r²SCAN+SOC gives holes in Mg2TiIr5B2 [P4/mbm] (remark: The undoped crystal's own electrons and holes change the coefficient by 10 μV/K or more up to 10²¹ per cm³ at 300 K, up to 10²¹ at 600 K and up to 10²¹ at 900 K, and the second set's often at heavier doping and lower temperature too. Those values hang on the overlap, and on giving electrons and holes the same relaxation time. r2SCAN can close a real gap) a thermopower S with 1e+18 carriers/cm³ at 300 K of 6 μV/K, a thermopower S with 1e+19 carriers/cm³ at 300 K of 6 μV/K, a thermopower S with 1e+20 carriers/cm³ at 300 K of 6 μV/K and a thermopower S with 1e+21 carriers/cm³ at 300 K of 5 μV/K.
r²SCAN+SOC predicts that electrons in BaMgBiF [P4/nmm] (remark: The undoped crystal's own electrons and holes change the coefficient by 10 μV/K or more up to 10¹⁸ per cm³ at 900 K, and the second set's often at heavier doping and lower temperature too. Those values hang on the gap, and on giving electrons and holes the same relaxation time. r2SCAN usually makes a gap too narrow. HSE06 gives these bands a gap of 0.90 eV) has a peak relaxation-time-normalized power factor at 300 K with S at least 100 μV K⁻¹ in absolute value of 3.0 ×10¹⁰ W/(m K² s) and a peak relaxation-time-normalized power factor at 600 K with S at least 100 μV K⁻¹ in absolute value of 18 ×10¹⁰ W/(m K² s).